DFT results

| Compound | Space group | Theory | Remark | Total magnetic moment per formula unit [μB] |
|---|---|---|---|---|
| BaAg2GeTe4 | I222, #23 | r2SCAN+rVV10 | - | 0.00 |
| WSnO5 | Cmcm, #63 | r2SCAN+rVV10 | - | 0.00 |
| PtNiCu2 | Pmm2 | r2SCAN-L | another spin order may be lower | 0.53 |
| Ni5Cr | Cmmm, #65 | vdW-DF-C09 | - | 1.62 |
| Mn3Na2CsAs3 | P4/nmm, #129 | r2SCAN | - | 0.00 |
| SnZrBi2S6 | Cmc21, #36 | r2SCAN+rVV10 | - | 0.00 |
| AlAu3 | Pm-3m, #221 | r2SCAN | - | 0.00 |
| HoPdSb | F-43m | r2SCANh | 4f moments left out | 0.00 |